Simulation summary

CaMg$_{2}$P$_{2}$ (space group P$\bar{3}$m1, trigonal) by hybrid DFT (HSE06) -> lattice thermal conductivity along a at 300 K by the Boltzmann equation in HSE06 8.29 W/(m K), lattice thermal conductivity along b at 300 K by the Boltzmann equation in HSE06 8.29 W/(m K), lattice thermal conductivity along c at 300 K by the Boltzmann equation in HSE06 7.21 W/(m K), free path beyond which half of the heat is carried at 300 K by the Boltzmann equation in HSE06 28.9 nm, mean lattice thermal conductivity with one isotope of each element at 300 K by the Boltzmann equation in HSE06 8.13 W/(m K), share of the heat-carrying phonons' scattering that is by four-phonon collisions in HSE06 at 300 K 6 %
MgSn(BO3)2 (space group R-3) by hybrid DFT (HSE06) -> lattice thermal conductivity along a at 300 K by the Boltzmann equation in HSE06 15.94 W/(m K), lattice thermal conductivity along b at 300 K by the Boltzmann equation in HSE06 15.94 W/(m K), lattice thermal conductivity along c at 300 K by the Boltzmann equation in HSE06 10.72 W/(m K), free path beyond which half of the heat is carried at 300 K by the Boltzmann equation in HSE06 51.1 nm, mean lattice thermal conductivity with one isotope of each element at 300 K by the Boltzmann equation in HSE06 14.84 W/(m K), share of the heat-carrying phonons' scattering that is by four-phonon collisions at 300 K by the Boltzmann equation in HSE06 3.3 %